Computed values

ScZrInAl (P4mm) by r2SCAN (remark: metallic, and in good metals electrons carry most of the heat) => B/G 1.97, longitudinal acoustic velocity 5.15 km/s, v_t 2.84 km/s, average sound velocity 3.16 km/s, θ_Debye 343 K, minimal lattice thermal conductivity (k_min) 0.80 W/m-K
Cu₂FeBr₄ (#121) by PBEsol => ΔE_f -0.40 eV atom⁻¹
CsKTiF₆ (#149) by PBEsol (remark: without LO-TO splitting) => highest-frequency Γ mode without LO–TO splitting 578 cm-1
KCoP3O9 (P-6c2), Co and K on each other's sites, charge: 0 by r2SCAN+U => energy required to interchange two atoms on nearby lattice sites 2.96 eV
LiCd₄As₃ (#166) by r2SCAN => volume 23.4 Å3/atom
C₁₄H₃₂Cl₈Fe₂N₄O₆ (#2) by r2SCAN+rVV10 => ΔE_f -0.54 eV atom⁻¹
AgZn₂AlSe₄ (#42) by r2SCAN => hole effective mass m_h* harmonically averaged over directions 0.401 m_e
SbTe2 (C2/m) by r2SCAN+D4 => volume 33.6 Å3/atom
Sr₃AlO₄Cl (#130), spin-paired calculation by r2SCAN => volume 16.7 Å3/atom
ScGaAl₂N₄ (#160) by SOGGA => volume 11.6 Å3/atom
ordered InAs₀.₅P₀.₅ (#122), nickel on the indium site, in the growth limit that most favours this defect by r2SCAN+rVV10 with HSE06 band edges => formation energy at the VBM for charge state +1 2.04 eV, formation energy at the VBM for charge state 0 1.99 eV, formation energy at the VBM for charge state -1 2.47 eV, formation energy at the VBM for charge state -2 3.74 eV
K₂ZrI₆ (#148) by r2SCAN+rVV10 => K 3p orbital occupancy per atom 6.0, occupied K 3p band center relative to the valence band maximum -13.09 eV, Zr 4d orbital occupancy per atom 2.6, I 5p orbital occupancy per atom 5.4, occupied I 5p band center relative to the valence band maximum -1.44 eV